1. VN on 2.1 nm HfO2 and 0.7 nm SiO2, cap plane with 1 Sc and 2 Zr, oxygen plane with 3 vacant, contact plane with 4 vacant: PBE threshold voltage 0.481 V, log10 of the gate leakage -6.26 A/cm², channel charge 2.93 10¹²/cm², effective work function 4.69 eV, work of separation 6.81 J/m²